DFT results

formula & symmetry & theory & remark & result \\
\hline
RaSe$_{2}$ & C2/c & r2SCAN & - & density 5.838 g/cm^3; average nearest-neighbor distance 2.738 Å; cell length a 10.01 Å; lattice parameter b 5.086 Å; cell parameter along the c axis 9.699 Å; lattice parameter β (conventional cell) 117.7 deg \\
AgVI3 & R3c & r2SCAN+U+rVV10 & - & density 5.80 g/cm^3; energy relative to competing phases 78 meV atom⁻¹ \\
Ni$_{5}$Ge$_{2}$ & Cmmm & r2SCAN & - & density 9.25 g/cm^3; E$_{coh}$ 4.65 eV per atom; DOS at the Fermi level 0.336 per eV per atom \\
glassy Si$_{26}$Al$_{16}$O$_{22}$N$_{36}$ & - & r2SCAN+rVV10 & a learned potential made the glass & density 2.97 g/cm^3 \\
HfMn$_{3}$P$_{2}$ & I4mm & r2SCAN & - & density 8.169 g/cm^3; average nearest-neighbor distance 2.454 Å; cell length a 3.579 Å; cell parameter along the c axis 12.86 Å; avg. 1NN shell distance (Mn site) 2.503 Å \\
YbCo$_{2}$Si$_{2}$ & I4/mmm & r2SCAN & - & density 8.08 g/cm^3; energy relative to competing phases -98 meV atom⁻¹; E$_{coh}$ 4.84 eV per atom; DOS at the Fermi level 0.81 per eV per atom \\
Hf13Zr4C8 & P3m1 & r2SCAN & - & density 11.12 g/cm^3; energy relative to competing phases 46 meV atom⁻¹; E$_{coh}$ 7.40 eV per atom; DOS at the Fermi level 0.50 per eV per atom \\
LaYCrO$_{6}$ & P$\bar{1}$ & r2SCAN & - & density 5.25 g/cm^3; energy relative to competing phases 0 meV atom⁻¹; E$_{coh}$ 6.20 eV per atom \\